First-principles data

Compound & Symmetry & Functional & Result \\
\hline
Lu5Sn3 & P63/mcm & rev-vdW-DF2 & cell volume (16 atoms) 415.0 Å³ \\
BaCl$_{2}$ (barium dichloride) & #164 & PET-MAD-S 1.6+D3(BJ) (machine-learned potential) & unit cell volume 105.0 Å³; number of formula units Z 1 \\